First-principles data

According to G0W0@r²SCAN, with the vacuum from r²SCAN, the (110) surface of MgGa2GeN4 [Pmn21] (remark: about 0.6 eV more on a face of like energy) has a surface electron affinity by G0W0 at the most stable face of 2.56 eV and a surface ionisation energy by G0W0 at the most stable face of 6.55 eV.